orthorhombic Nb5Sb (niobium antimonide) [No. 65] was studied in DFT-r2SCAN, where its absorption of a small sphere in water (400 to 700 nm) equals 11 μm²/μm³ and its absorption of a small sphere in water (700 to 1350 nm) equals 3.5 μm²/μm³.
monoclinic La3Zn4Sn4 intermetallic [No. 12] was studied in DFT-r2SCAN, where its states at Fermi level with spin-orbit coupling equals 0.30 per eV per atom.
Within DFT-r2SCAN, tetragonal Y3Rh2 intermetallic [No. 127] is found to have a theoretical band gap of 0.0 eV. In the lab, Y3Rh2 (I4/mcm) shows a band gap of 0 eV (a metal, no gap).
ScAsS [P4/nmm] was studied in DFT-r2SCAN, where its theoretical band gap equals 0.0 eV.